As2 Ge2 Se5 (P-3m1) by r2SCAN+SOC (remark: The undoped crystal's own electrons and holes change the coefficient by 10 μV/K or more up to 10¹⁹ per cm³ at 600 K and up to 10¹⁹ at 900 K, and the second set's often at heavier doping and lower temperature too. Those values hang on the gap, and on giving electrons and holes the same relaxation time. r2SCAN usually makes a gap too narrow. HSE06 gives these bands a gap of 0.70 eV) → undoped Seebeck coefficient (300 K) -80 μV/K
La2HfN2S2 (I4/mmm) by HSE06+SOC → undoped Seebeck coefficient (900 K) -87 μV/K